Simulation summary

r2SCAN run on Ni6Ge2P (P-62m, No. 189) finished: average Bader volume per Ni atom = 10.7 Å³, average Bader volume per Ge atom = 13.4 Å³, average Bader volume per P atom = 12.0 Å³
r2SCAN run on trizinc diphosphate (Zn3(PO4)2) (P-1, No. 2) finished: average Bader volume per Zn atom = 10.1 Å³, average Bader volume per P atom = 2.7 Å³, average Bader volume per O atom = 13.7 Å³
r2SCAN+rVV10 run on Freon 31 (CH2ClF) (P2_1, No. 4) finished: average Bader volume per C atom = 7.4 Å³, average Bader volume per H atom = 5.7 Å³, average Bader volume per Cl atom = 28.9 Å³, average Bader volume per F atom = 15.0 Å³
r2SCAN+rVV10 run on C11H15N5O6 (P2_1, No. 4) finished: average Bader volume per C atom = 7.6 Å³, average Bader volume per H atom = 4.2 Å³, average Bader volume per O atom = 16.1 Å³, average Bader volume per N atom = 13.5 Å³
r2SCAN+rVV10 run on Tl5At2Br3 (C2/m, No. 12) finished: average Bader volume per Tl atom = 33.3 Å³, average Bader volume per At atom = 53.4 Å³, average Bader volume per Br atom = 39.1 Å³
r2SCAN run on Zr3Mn2Au (P4/mmm, No. 123) finished: average Bader volume per Zr atom = 17.0 Å³, average Bader volume per Mn atom = 20.0 Å³, average Bader volume per Au atom = 24.6 Å³
r2SCAN run on RbRhF4 (C2/c, No. 15) finished: average Bader volume per Rb atom = 24.3 Å³, average Bader volume per Rh atom = 12.1 Å³, average Bader volume per F atom = 13.4 Å³
r2SCAN run on RbSeF6 (R-3m, No. 166) finished: average Bader volume per Rb atom = 25.4 Å³, average Bader volume per Se atom = 7.4 Å³, average Bader volume per F atom = 16.0 Å³